{"formula": "monoclinic Pd₄AgSn", "sg": "C2/m, no. 12", "xc": "r2SCAN", "cohesive energy [eV/atom]": 4.07, "density of states at the Fermi level [per eV per atom]": 0.38, "γ_band [mJ/(mol K²)]": 5.34, "ρ_calc [g cm⁻³]": 11.26, "E_form (SOC) [eV/atom]": -0.306}
{"formula": "orthorhombic Ti₅NbMn₆", "sg": "Immm, no. 71", "xc": "r2SCAN", "cohesive energy [eV/atom]": 4.20, "density of states at the Fermi level [per eV per atom]": 0.77, "γ_band [mJ/(mol K²)]": 21.8, "ρ_calc [g cm⁻³]": 6.67}
{"formula": "orthorhombic Ti₂Mo₄Si₅", "sg": "Ibam, no. 72", "xc": "r2SCAN", "cohesive energy [eV/atom]": 5.59, "density of states at the Fermi level [per eV per atom]": 0.56, "γ_band [mJ/(mol K²)]": 14.4, "ρ_calc [g cm⁻³]": 6.48}
{"formula": "rhombohedral Pa₃UO₈", "sg": "R-3m, no. 166", "xc": "r2SCAN", "cohesive energy [eV/atom]": 7.76, "density of states at the Fermi level [per eV per atom]": 0.46, "γ_band [mJ/(mol K²)]": 13.1, "ρ_calc [g cm⁻³]": 10.74, "E_form (SOC) [eV/atom]": -3.826}
{"formula": "orthorhombic MnFeAl₂", "sg": "Cmmm, no. 65", "xc": "r2SCAN", "cohesive energy [eV/atom]": 4.06, "density of states at the Fermi level [per eV per atom]": 0.38, "γ_band [mJ/(mol K²)]": 3.56, "ρ_calc [g cm⁻³]": 5.11}
{"formula": "orthorhombic V₁₂Zn₃Ga", "sg": "Pmmm, no. 47", "xc": "r2SCAN", "cohesive energy [eV/atom]": 4.03, "density of states at the Fermi level [per eV per atom]": 1.00, "γ_band [mJ/(mol K²)]": 37.6, "ρ_calc [g cm⁻³]": 6.65}
{"formula": "monoclinic ZrNbMn₄", "sg": "C2/m, no. 12", "xc": "r2SCAN", "cohesive energy [eV/atom]": 4.27, "density of states at the Fermi level [per eV per atom]": 0.75, "γ_band [mJ/(mol K²)]": 10.62, "ρ_calc [g cm⁻³]": 7.16}
{"formula": "Rb2Au2NpTe4", "sg": "C2/m", "xc": "r2SCAN+rVV10", "cohesive energy [eV/atom]": 3.55, "density of states at the Fermi level [per eV per atom]": 0.31, "γ_band [mJ/(mol K²)]": 6.48, "ρ_calc [g cm⁻³]": 7.16, "E_form (SOC) [eV/atom]": -0.856}
{"formula": "tetragonal VCo₂Al₃", "sg": "P4/mmm, no. 123", "xc": "r2SCAN", "cohesive energy [eV/atom]": 4.59, "density of states at the Fermi level [per eV per atom]": 0.32, "γ_band [mJ/(mol K²)]": 4.50, "ρ_calc [g cm⁻³]": 5.51}
{"formula": "tetragonal TiCo₄Zn₃", "sg": "I4/mmm, no. 139", "xc": "r2SCAN", "cohesive energy [eV/atom]": 3.59, "density of states at the Fermi level [per eV per atom]": 0.49, "γ_band [mJ/(mol K²)]": 9.28, "ρ_calc [g cm⁻³]": 8.23}
{"formula": "Mg2Ir3Ga2", "sg": "R-3m", "xc": "r2SCAN", "cohesive energy [eV/atom]": 4.78, "density of states at the Fermi level [per eV per atom]": 0.42, "γ_band [mJ/(mol K²)]": 6.86, "ρ_calc [g cm⁻³]": 11.47, "E_form (SOC) [eV/atom]": -0.412}
{"formula": "tetragonal La₂Ni₃AgAs₄", "sg": "P-4m2, no. 115", "xc": "r2SCAN", "cohesive energy [eV/atom]": 4.46, "density of states at the Fermi level [per eV per atom]": 0.38, "γ_band [mJ/(mol K²)]": 8.9, "ρ_calc [g cm⁻³]": 7.91}
{"formula": "InGa", "sg": "C2/m", "xc": "r2SCAN", "cohesive energy [eV/atom]": 2.56, "density of states at the Fermi level [per eV per atom]": 0.40, "γ_band [mJ/(mol K²)]": 1.88, "ρ_calc [g cm⁻³]": 6.77}
{"formula": "K2CrNpTe4", "sg": "P2/m", "xc": "r2SCAN+rVV10", "cohesive energy [eV/atom]": 3.62, "density of states at the Fermi level [per eV per atom]": 0.20, "γ_band [mJ/(mol K²)]": 3.84, "ρ_calc [g cm⁻³]": 5.49, "E_form (SOC) [eV/atom]": -1.028}
{"formula": "tetragonal Ca₂In₉Sn", "sg": "P4/mmm, no. 123", "xc": "r2SCAN", "cohesive energy [eV/atom]": 2.66, "density of states at the Fermi level [per eV per atom]": 0.41, "γ_band [mJ/(mol K²)]": 11.6, "ρ_calc [g cm⁻³]": 6.52, "E_form (SOC) [eV/atom]": -0.242}
{"formula": "cubic HfMnFe₄", "sg": "F-43m, no. 216", "xc": "r2SCAN", "cohesive energy [eV/atom]": 4.84, "density of states at the Fermi level [per eV per atom]": 0.61, "γ_band [mJ/(mol K²)]": 8.64, "ρ_calc [g cm⁻³]": 9.45, "E_form (SOC) [eV/atom]": -0.133}
{"formula": "orthorhombic CeAmPo₆", "sg": "Amm2, no. 38", "xc": "r2SCAN+rVV10", "cohesive energy [eV/atom]": 3.56, "density of states at the Fermi level [per eV per atom]": 0.62, "γ_band [mJ/(mol K²)]": 11.68, "ρ_calc [g cm⁻³]": 9.90, "E_form (SOC) [eV/atom]": -0.777}
{"formula": "tetragonal MgIn₅Ga", "sg": "P4/mmm, no. 123", "xc": "r2SCAN", "cohesive energy [eV/atom]": 2.37, "density of states at the Fermi level [per eV per atom]": 0.41, "γ_band [mJ/(mol K²)]": 6.86, "ρ_calc [g cm⁻³]": 6.39}
{"formula": "cubic ordered In₀.₈₇₅Ga₀.₁₂₅", "sg": "Fm-3m, no. 225", "xc": "r2SCAN", "cohesive energy [eV/atom]": 2.42, "density of states at the Fermi level [per eV per atom]": 0.49, "γ_band [mJ/(mol K²)]": 1.15, "ρ_calc [g cm⁻³]": 7.18}
{"formula": "tetragonal Y₈Zr", "sg": "I4/mmm, no. 139", "xc": "r2SCAN", "cohesive energy [eV/atom]": 4.19, "density of states at the Fermi level [per eV per atom]": 1.01, "γ_band [mJ/(mol K²)]": 21.51, "ρ_calc [g cm⁻³]": 4.62}
{"formula": "orthorhombic ordered Ba₀.₆Ca₀.₄", "sg": "Cmcm, no. 63", "xc": "r2SCAN", "cohesive energy [eV/atom]": 2.08, "density of states at the Fermi level [per eV per atom]": 0.53, "γ_band [mJ/(mol K²)]": 1.25, "ρ_calc [g cm⁻³]": 2.90}
{"formula": "TiW2Mn", "sg": "P4/nmm", "xc": "r2SCAN", "cohesive energy [eV/atom]": 5.97, "density of states at the Fermi level [per eV per atom]": 0.52, "γ_band [mJ/(mol K²)]": 4.88, "ρ_calc [g cm⁻³]": 13.44, "E_form (SOC) [eV/atom]": 0.000}
{"formula": "monoclinic ScNb₃Mn₈", "sg": "Cm, no. 8", "xc": "r2SCAN", "cohesive energy [eV/atom]": 4.17, "density of states at the Fermi level [per eV per atom]": 0.70, "γ_band [mJ/(mol K²)]": 19.7, "ρ_calc [g cm⁻³]": 6.99}
{"formula": "Cr5Rh6Al", "sg": "Immm", "xc": "r2SCAN", "cohesive energy [eV/atom]": 4.77, "density of states at the Fermi level [per eV per atom]": 0.80, "γ_band [mJ/(mol K²)]": 22.6, "ρ_calc [g cm⁻³]": 9.21}